Simulation summary

With r²SCAN with HSE06 band edges, we obtain for thulium substituting for calcium in PbSb2O6-type CaSb2O6 (in the growth that favours it most) (remark: further charges may be stable) a formation energy with Fermi level in mid gap of -0.59 eV.

Calculations on interstitial H in Li8N2Se (space group I41md) (in the growth that favours it most) with r²SCAN with HSE06 band edges yield a formation energy with Fermi level in mid gap of 0.25 eV.